First-principles data

| compound | symmetry | case | theory | remark | result |
|---|---|---|---|---|---|
| dolomite-type SrSnB2O6 | R-3 | - | HSE06 with spin-orbit coupling | - | n-side electron DOS mass 0.69 m0; calculated minimum direct gap minus fundamental gap 0.51 eV |
| Al3Ga3NAs5 | Pm | - | DFT-PBEsol | - | N(E) within ~0.4 eV of E_F 0.036 states/eV per atom |
| V3SrNSe4 | Amm2 | - | DFT (r2SCAN) | - | volumetric mass density 4.92 g/cm^3; decomposition energy (negative if stable) 266 meV/atom; cohesive energy 4.53 eV/atom |
| Sn4MoTi | I4/mcm | 119Sn Mössbauer parameters | DFT (r2SCAN) | - | Sn IS vs. CaSnO3 or SnO2 2.00 mm/s; Mössbauer quadrupole splitting of tin 1.50 mm/s; EFG V_zz (Sn) -17.8 ×10²¹ V/m²; EFG asymmetry (Sn) 0.32 |
| monoclinic Nb2O5(100)/tetragonal CdAs2(110) interface | - | - | r2SCAN+rVV10 | - | interfacial work of separation 0.556 J m⁻²; shortest interatomic distance across the interface 2.31 Å; interface dipole barrier 0.311 eV |
| PuNiSrO6 | C2/c | - | r2SCAN+U | - | Ni NQCC (absolute value) 13.8 MHz; highest zero-field quadrupole resonance frequency of the Ni nuclei 6.95 MHz |
| Cl3AsF6 | P21/c | - | r2SCAN+rVV10 | - | electron effective mass along a direction 3° from [001] 20 m0; electron mass in a direction 3° away from the perpendicular to the b–c plane 27 m0 |
| Ti6Si2As | P-62m | - | OFR2 | - | N(E) within ~0.2 eV of E_F 0.400 states/eV per atom |
| cobalt blue (Al2CoO4) | - | at 600 K | r2SCAN+U | - | wavenumber below which modes carry 50% of the heat in a polycrystal with 100 nm grains 134 cm^-1; wavenumber below which modes carry 90% of the heat in a polycrystal with 100 nm grains 400 cm^-1 |
| Ag2Au3 | C2/m | at 2 GPa | DFT-PBEsol | - | softest optical mode frequency at q = 0 (negative if unstable) 67.12 cm^-1 |
| antiperovskite Rb3OBr | - | - | DFT-PBEsol | - | electron band mass 0.29 m0 |
| PtY6P2S3 | C2/m | - | DFT (r2SCAN) | - | unscreened plasma energy of the conduction electrons 2.69 eV; minimum unscreened plasma energy over polarizations 2.02 eV; lowest plasmon energy ħω_pl 16.41 eV; plasmonic FOM (−Re ε/Im ε) at 633 nm 0.00; solar absorptance of an opaque sample 56 %; luminous transmittance of a 10 nm thick film 65 % |
| Ca2Pd | Pnma | - | DFT (r2SCAN) | - | ε_1 at 633 nm -8.4; imaginary relative permittivity (2nk) at 633 nm 7.8 |
| WAg2Se4 | - | vanadium-on-tungsten substitution in a sheet, 1 in 4 | DFT (r2SCAN) | - | WF 5.59 eV |
| Zn4PdRh2 | I4/mmm | - | DFT (r2SCAN) | - | rhodium 4d occupation number per atom 8.8; barycentre of the filled part of the Rh 4d band referenced to the Fermi energy -2.16 eV; palladium 4d occupation number per atom 9.6; barycentre of the filled part of the Pd 4d band referenced to the Fermi energy -3.38 eV; zinc 3d occupation number per atom 10; barycentre of the filled part of the Zn 3d band referenced to the Fermi energy -7.07 eV |
| tetragonal MgF2(100)/monoclinic AlNbO4(20-1) heterointerface | - | - | r2SCAN+rVV10 with HSE06 band edges | - | band offset VBM(MgF2) − VBM(AlNbO4) -4.02 eV; band offset CBM(MgF2) − CBM(AlNbO4) 0.497 eV |
| Tl2CoF4 | C2/m | - | r2SCAN+U | - | calculated band gap 3.21 eV |
| Zn2CdS3 | P3m1 | +0.8% biaxial strain in the (11-20) plane | DFT-PBEsol | - | softest optical mode frequency at q = 0 (negative if unstable) 47.37 cm^-1; Tr(κ_L)/3 at 300 K 10.32 W m-1 K-1; 300 K lattice thermal conductivity (LTC) transverse to the c axis 10.77 W m-1 K-1; phonon thermal conductivity along the c-axis at 300 K 9.414 W m-1 K-1; average lattice thermal conductivity of the isotopically pure crystal at 300 K 10.87 W m-1 K-1 |
| ZnCdMg2S4 | I-42m | hole transport | HSE06 with spin–orbit coupling | - | Seebeck coefficient at 300 K and a carrier concentration of 1e+18 cm⁻³ 619 μV/K; Seebeck coefficient at 300 K and a carrier concentration of 1e+19 cm⁻³ 422 μV/K; Seebeck coefficient at 300 K and a carrier concentration of 1e+20 cm⁻³ 238 μV/K; Seebeck coefficient at 300 K and a carrier concentration of 1e+21 cm⁻³ 95 μV/K |
| Ge5Si11 | Cm | - | DFT (r2SCAN) | - | electron band mass 0.33 m0 |
| HgCa2O3 | P-3m1 | - | v2-sregTM | doubtful | hole effective mass m_h* harmonically averaged over directions 0.792 m0 |
| WScN3 | P21/m | C_{N}, site 2e at 0.63 0.25 0.11 | r2SCAN with HSE06 band edges | further charges may be stable | emission FWHM at 300 K for electron capture in charge state 0 0.40 eV |
| GaPdCa | P21/c | +3% biaxial strain in the (100) plane, other dimensions held | DFT-PBEsol | - | N(E) within ~0.4 eV of E_F 0.429 states/eV per atom; energy relative to the unstrained structure 13.76 meV/atom; average in-plane stress (tensile positive) 3.317 GPa |
| Ba2GaSb2 | Ibam | - | r2SCAN+rVV10 | - | barycentre of the filled part of the Sb 5s band referenced to the Fermi energy -9.22 eV; antimony 5p occupation number per atom 4.3; barycentre of the filled part of the Sb 5p band referenced to the Fermi energy -2.32 eV |
| ZnAg2MgY4 | R-3m | (10-11) surface, top layer a half-occupied layer of Mg, then Y | DFT (r2SCAN) | - | WF 3.10 eV |
| UCoBa2O6 | Fm-3m | (110) surface, top layer a half-occupied layer of O, then Ba2CoUO2 | r2SCAN+U | - | perpendicular relaxation of the outermost oxygen atoms away from the slab's central plane -0.21 Å |
| aluminum silicon oxynitride glass (Si/(Al+Si) = 0.38, N/(N+O) = 0.43) | - | - | r2SCAN+rVV10 | a learned potential made the glass | phonon heat capacity C_v(100 K) in the harmonic approximation 0.209 J/g·K; phonon heat capacity C_v(150 K) in the harmonic approximation 0.373 J/g·K; phonon heat capacity C_v(200 K) in the harmonic approximation 0.520 J/g·K; phonon heat capacity C_v(250 K) in the harmonic approximation 0.645 J/g·K; phonon heat capacity C_v(300 K) in the harmonic approximation 0.748 J/g·K; phonon heat capacity C_v(400 K) in the harmonic approximation 0.896 J/g·K |
| U2AsN2 | P-3m1 | - | DFT-PBEsol | - | magnetic moment per atom 0.55 μ_B/atom |
| SrBaF4 | I41/amd | - | DFT (r2SCAN) | - | E_f -4.20 eV/atom |
| Y2C3N6 | C2/m | - | hybrid DFT (HSE06) | doubtful: it includes the strain energy of another functional's geometry | E_f -0.89 eV/atom |
| Bi2Mg2Sr | P-3m1 | Li_{Sr} | r2SCAN+rVV10 with HSE06 band edges | - | (0/-1) defect level above the top of the valence band 0.02 eV; (0/-1) defect level below the bottom of the conduction band 1.10 eV |
| SnGe2Si5 | Pmm2 | As_{Ge} (site 2 of 2), 1 in 8 | MS-PBEl | doubtful: it includes the strain energy of another functional's geometry | substitution energy E_sub 0.58 eV |